Simulation summary

When the niobium ruthenium boride Nb2RuB2 in P4/mbm is calculated with DFT (r2SCAN), the DOS at EF is 0.48 per eV per atom.
We ran DFT (r2SCAN) on Tm3FeSi3 in C2/m and found that its DOS at EF is 0.45 per eV per atom.
We ran DFT (r2SCAN) on intermetallic YRh2Sn in Fm-3m and found that its DOS at EF is 0.49 per eV per atom.
When Ba2YSb2 in Ibam is calculated with r2SCAN+rVV10, the DOS at EF is 0.40 per eV per atom.
We ran DFT (r2SCAN) on UPu2S5 in Pnma and found that its DOS at EF is 0.34 per eV per atom.
We ran DFT (r2SCAN) on intermetallic Hf2Au6In in C2/m and found that its DOS at EF is 0.24 per eV per atom.
When intermetallic NdRhIn5 in P4/mmm is calculated with DFT (r2SCAN), the DOS at EF is 0.26 per eV per atom.
We ran DFT (r2SCAN) on intermetallic La4RuPd in C2/c and found that its DOS at EF is 0.90 per eV per atom.